Calculated properties

* TaBO4 in I4_1/amd: r2SCAN, quasi-harmonic to first order, at constant pressure, with the electrons' part, if any r2SCAN isobaric heat capacity at room temperature 89.4 J/(mol K)
* BaNb4O6 in P4/mmm: DFT (r2SCAN) isochoric heat capacity C_V at T = 50 K 31 J/(mol K), isochoric heat capacity C_V at T = 100 K 92 J/(mol K), isochoric heat capacity C_V at T = 200 K 179 J/(mol K), isochoric heat capacity C_V at T = 298 K 220 J/(mol K), isochoric heat capacity C_V at T = 600 K 258 J/(mol K), isochoric heat capacity C_V at T = 1000 K 268 J/(mol K)